tetragonal BaTb$_2$PdO$_5$ (P4/mbm, #127) was studied in r2SCAN meta-GGA, where its unit cell volume equals 251.3 Å³ and its number of atoms in the cell equals 18.
ordered Hg<sub>0.25</sub>Zn<sub>0.75</sub>Te (Amm2) was studied in DFT (PBEsol), where its unit cell volume equals 471.4 Å³ and its number of atoms in the cell equals 16.